Task: estimate the GGA-PBE result for WC-type chromium monocarbide [P-6m2].
Answer: conventional cell volume 16.60 Å³ and number of formula units Z 1

Q: What does r2SCAN+U+rVV10 give for MoSeCl$_{3}$ [C2/c]?
A: The conventional cell volume (40 atoms) is 989.2 Å³ and the volume per atom is 24.73 Å³.

Q: What does GGA-PBE give for CoAsP [Pbca]?
A: The unit-cell volume (Z = 8) is 342.5 Å³ and the volume per atom is 14.27 Å³.

Q: What does GGA-PBE give for PbNiF$_{6}$ [R-3]?
A: The conventional cell volume (hexagonal axes) is 386.4 Å³ and the number of formula units Z is 3.

Q: What does r²SCAN give for BaLi$_{2}$Te$_{2}$ [I4/mmm]?
A: The unit cell volume is 286.7 Å³ and the number of atoms in the cell is 10.

Task: estimate the PET-OMat-S (machine-learned potential) result for CdZn3Se4 [P3m1].
Answer: cell volume V 201.1 Å³ and number of formula units Z 1

Task: estimate the GGA-PBEsol result for ZnTe [P63mc].
Answer: unit cell volume 558.2 Å³, number of formula units Z 10 and volume per atom 27.91 Å³

Q: What does LDA give for CsRbNaScF$_{6}$ [F-43m]?
A: The unit cell volume (Z = 4) is 610.0 Å³.

Task: estimate the r²SCAN result for Pd$_{12}$Au$_{6}$Al [R-3].
Answer: cell volume (hexagonal axes) 890.9 Å³ and number of formula units Z 3

Task: estimate the r²SCAN result for Ca$_{3}$CSe [Cm].
Answer: unit cell volume (150 atoms) 4044 Å³

Q: What does PBE+D3(BJ) give for InGa3S4 [P3m1]?
A: The unit cell volume is 180.5 Å³, the number of formula units Z is 1 and the volume per atom is 22.56 Å³.

Q: What does r²SCAN give for Cr5S8 [C2/m]?
A: The unit-cell volume (26 atoms) is 451.4 Å³.